Calculated properties

Bi2MnO2F5 (space group P-1)
functional: PBE+U
volume of the conventional unit cell: 273.6 Å³
number of atoms in the cell: 20

AlAs2B3N6 (space group P3m1)
functional: r2SCAN+D3(BJ)
volume of the unit cell: 128.3 Å³
number of formula units Z: 1

CsGa2KTl (space group I4/mmm)
functional: r2SCAN meta-GGA
volume of the conventional unit cell: 667.0 Å³
number of atoms in the cell: 20
volume per atom: 33.35 Å³

BiCl6Sc (space group R-3)
functional: DFT (PBEsol)
cell volume V (hexagonal axes): 621.8 Å³
number of atoms in the cell: 24

Nb3Se (space group Pm-3n)
functional: PET-OMAD-S (machine-learned potential)
cell volume: 133.0 Å³
number of formula units Z: 2
volume per atom: 16.62 Å³

Al3N5ZnZr (space group R3m)
functional: HSE06 hybrid DFT
conventional cell volume (hexagonal axes): 333.9 Å³
number of formula units Z: 3

CeNp2Se6Tl2 (space group C2/m)
functional: r2SCAN+rVV10
conventional cell volume (Z = 2): 709.3 Å³
volume per atom: 32.24 Å³

Cd2KP3Zn2 (space group R-3m)
functional: r2SCAN meta-GGA
unit-cell volume (hexagonal axes): 537.6 Å³
number of atoms in the cell: 24

Ge2S3Sn (space group Pmmn)
functional: r2SCAN meta-GGA
volume of the conventional unit cell: 282.8 Å³
number of formula units Z: 2

CrCu2Se4 (space group I-42m)
functional: rev-vdW-DF2
volume of the conventional unit cell (14 atoms): 305.2 Å³

Ga2In3N6Sc (space group C2)
functional: DFT (PBEsol)
volume of the conventional unit cell: 272.8 Å³
number of atoms in the cell: 24

Fe2Ir (space group C2/m)
functional: DFT (PBEsol)
remark: doubtful: it relaxed to a cell whose proportions differ from the given one's by over 8%
conventional cell volume (Z = 4): 144.1 Å³
volume per atom: 12.01 Å³